Simulation summary

* C2H4O6P2Sn2(001) surface (P21/c), outermost layer Sn, subsurface O, HO, H, P, C, O and Sn, from the bulk band edges: HSE06 VBM depth below vacuum 5.03 eV
* Cu4O3 (I41/amd), (100) surface, ending in half a plane of Cu over Cu2O3, from the bulk band edges: r2SCAN VBM depth below vacuum 5.41 eV
* KDy(SO4)2·H2O(010) surface (P21/c), outermost layer OH, subsurface OH and O, from the bulk band edges: r2SCAN (remark: 4f levels left out) VBM depth below vacuum 7.95 eV
* PtTeSe4 (P-1), atomically thin sheet, 2L: LDA VBM depth below vacuum 5.35 eV
* CaIn2Se4(100) surface (Pnma): r²SCAN+rVV10 VBM depth below vacuum 5.33 eV
* MgZn3Te4, (11-20)-cut slab, about 11 Å thick, with sulfur in place of the outermost tellurium: HSE06 VBM depth below vacuum 5.89 eV
* thallous triiodide (TlI3) (Pnma), (001) surface plane, 14.4 Å slab: optPBE-vdW VBM depth below vacuum 6.33 eV
* ZrCuSiAs-type LaZnAsO(101) surface, outermost layer La, subsurface ZnO, from the bulk band edges: r2SCAN VBM depth below vacuum 2.84 eV